orthorhombic InAuAgBa2 (space group No. 44), [010] axis strained uniaxially by +1.2% by r2SCAN → longest distance from Ag to its first shell of neighbours 2.972 Å, mean transverse strain -0.390 %